## DyPt2Si in Pnma
r2SCAN with the coupling to phonons results
Sommerfeld constant γ from r2SCAN: 5.45 mJ/(mol K²)

## PaCu2In in Fm-3m
r2SCAN with the coupling to phonons results
Sommerfeld constant γ from r2SCAN: 7.57 mJ/(mol K²)

## GaCo₃Ti₃ in No. 63
r2SCAN with the coupling to phonons results
Sommerfeld constant γ from r2SCAN: 15.09 mJ/(mol K²)

## Ti₃B₂N₂ in No. 166
r2SCAN with the coupling to phonons results
Sommerfeld constant γ from r2SCAN: 5.12 mJ/(mol K²)

## Li2NiSi in F-43m
r2SCAN with the coupling to phonons results
Sommerfeld constant γ from r2SCAN: 5.05 mJ/(mol K²)